DFT results

Compound, Space group, Method, Energy above hull (E_hull) [meV atom⁻¹], Atomisation energy per atom [eV per atom], ρ_calc [g cm⁻³], Heat of formation with spin-orbit effects included [eV per atom], measured
rhombohedral PbTiO3 (lead titanate), "R-3, no. 148", r²SCAN+rVV10, 47, 5.87, 6.62, -2.505, "PbTiO3 (distorted CaTiO3 type, P4mm): formation enthalpy -286.5 kcal/mol, or -2.485 eV/atom (298 K); PbTiO3 (tetragonal perovskite, P4mm): density 7.97 g/cm³"